Simulation summary

## (001)-oriented Ni2SrGe2 surface [I4/mmm], no spin
DFT-r2SCAN results
surface energy per unit area: 1.08 J m-2